DFT results

[LDA] Ag3Hg2In3Te8 (P-4) (remark: doubtful: it includes the strain energy of another functional's geometry): formation energy = -0.17 eV per atom
[r2SCAN] Rb2SiH6 (#225): formation energy = -0.26 eV per atom
[r2SCAN+U+rVV10] CuFeBr2Cl2 (#1): formation energy = -0.73 eV per atom
[r2SCAN] ReN2 (#187): formation energy = 0.33 eV per atom
[r2SCAN] LiAl3 (I4/mmm): formation energy = -0.07 eV per atom
[r2SCAN] CaMgAgGa (#216): formation energy = -0.29 eV per atom
[PET-OMat-S (machine-learned potential)] Ir2Rh7 (#162): formation energy = -0.02 eV per atom
[r2SCAN] K2B2Se7 (#15): formation energy = -0.61 eV per atom